Simulation summary

HSE06 predicts that potassium thallium lead bromide (K3Tl3PbBr8) (R-3m) has a calculated smallest direct gap of 4.34 eV, a calculated energy gap including spin-orbit interaction of 3.73 eV and a calculated direct gap Eg,dir with spin-orbit coupling included of 3.93 eV. HSE06 gives lithium manganese osmium oxide (LiMnOsO6) (C2) a calculated smallest direct gap of 1.56 eV. HSE06 predicts that CaCrO8P2Sr (P-1) has a calculated smallest direct gap of 4.96 eV. HSE06 gives cesium sodium mercury selenide (CsNaHgSe2) (Cmme) a calculated smallest direct gap of 2.98 eV, a calculated energy gap including spin-orbit interaction of 2.82 eV and a calculated direct gap Eg,dir with spin-orbit coupling included of 2.93 eV. r²SCANh predicts that sodium titanium oxide (Na2Ti3O7) (P2_1/m) (using the r²SCAN-relaxed structure) has a calculated smallest direct gap of 4.50 eV. When it is measured, the optical gap is 3.7 eV (pristine, undoped, UV-vis diffuse reflectance). HSE06 predicts that C5H6N2S (C2/c) has a calculated smallest direct gap of 3.55 eV and a calculated energy gap including spin-orbit interaction of 3.54 eV. HSE06 predicts that the Fr-Rb-Na-Bi compound FrRb3Na2Bi2 (P3m1) has a calculated smallest direct gap of 0.33 eV and a calculated energy gap including spin-orbit interaction of 0.00 eV. G0W0@PBE gives orthorhombic LaO3Rh (using the r²SCAN-relaxed structure) a calculated smallest direct gap of 1.22 eV. When it is measured, the band gap is 1.35 eV. r²SCAN gives CLi3MgO7P (P2_1) a calculated smallest direct gap of 6.34 eV. HSEsol predicts that magnesium beryllium hydride (MgBeH4) (Pnma) has a calculated smallest direct gap of 5.23 eV, a ρ of 1.20 g cm⁻³ and a signed distance to the hull of all other phases (positive above) of 0 meV per atom. HSE06 gives rock-salt MnO (Fm-3m) a calculated smallest direct gap of 3.61 eV. HSE06 predicts that AlPSe4 (P222) has a calculated smallest direct gap of 2.57 eV and a calculated energy gap including spin-orbit interaction of 2.52 eV. HSE06 gives calcium manganese selenide (CaMnSe2) (P3m1) a calculated smallest direct gap of 2.84 eV and a calculated energy gap including spin-orbit interaction of 2.77 eV. r²SCAN predicts that C2NaO6Ru (R-3) has a calculated smallest direct gap of 0.82 eV. r²SCAN gives the Sc-Ir-Zn compound ScIrZn4 (F-43m) a calculated smallest direct gap of 0.74 eV and a calculated energy gap including spin-orbit interaction of 0.71 eV. HSE06 gives Nb3O24P6V (P1) a calculated smallest direct gap of 2.70 eV. optB88-vdW gives Na3As-type Na3Sb a calculated smallest direct gap of 0.50 eV. Measurements on it find a band gap of 1.1 eV (hexagonal, Na3As type, n-type). r²SCAN+U predicts that Br5IRb2U (Cm) has a calculated smallest direct gap of 1.72 eV and a calculated energy gap including spin-orbit interaction of 1.47 eV. GW (G0W0@r²SCAN) predicts that Cs2KMoF6 (Fm-3m) has a calculated smallest direct gap of 6.08 eV, a calculated energy gap including spin-orbit interaction of 5.91 eV, a separation of the spin-resolved valence band edges Ev↑ and Ev↓ of 4.70 eV, an energy separation between the spin-up and spin-down conduction band minima of 0.11 eV, a Z factor at the valence band edge of 0.82 and a Z_CBM of 0.88. HSE06 predicts that lithium nickel oxide (Li2Ni3O6) (C2/m) has a calculated smallest direct gap of 1.94 eV. HSE06 predicts that dolerophanite (Cu2O5S) has a calculated smallest direct gap of 3.49 eV. HSE06 gives C6H14Cl2Na2O9S2 (C2/c) a calculated smallest direct gap of 6.68 eV and a calculated energy gap including spin-orbit interaction of 6.66 eV. HSE06 predicts that Ag2CdS3SiTe (Cm) has a calculated smallest direct gap of 1.74 eV, a calculated energy gap including spin-orbit interaction of 1.53 eV, a ρ of 4.91 g cm⁻³ and a signed distance to the hull of all other phases (positive above) of 72 meV per atom. HSE06 gives Br6HW (P-1) a calculated smallest direct gap of 1.18 eV.